Simulation summary

Calculations on Co replacing Sc in thortveitite (scandium disilicate) (C2/m, monoclinic) (optimal growth conditions for forming the defect) with r²SCAN with HSE06 band edges yield a formation energy (charge -2, Fermi level at VBM) of 9.94 eV.